Computed values

According to vdW-DF2, V$_{3}$Se$_{2}$Te$_{4}$ (space group #187) (remark: another spin order may be lower) has a magnetic moment per formula unit of 2.77 μB.

According to optB86b-vdW, CdMn$_{3}$Te$_{4}$ (space group #164) (remark: another spin order may be lower) has a magnetic moment per formula unit of 4.87 μB.

At the r²SCAN level, Co2NiZn8 (space group Immm) shows a magnetic moment per formula unit of 0.00 μB.

According to r²SCAN, Ag2ZnRuO4 (space group C2/c) (remark: the magnetic order is undecided) has a magnetic moment per formula unit of 2.0 μB.

According to r2SCAN+rVV10, MgWTe2Cl2 (space group P3m1) has a magnetic moment per formula unit of 0.00 μB.

According to PBE+U, Ag2InCrF7 (space group Imma) (remark: another spin order may be lower) has a magnetic moment per formula unit of 3.93 μB.

At the GGA-PBEsol level, VCrGeC (space group #164) shows a magnetic moment per formula unit of 0.00 μB.

At the r²SCAN level, Cu3AsS4 (space group I-42m) shows a magnetic moment per formula unit of 0.00 μB.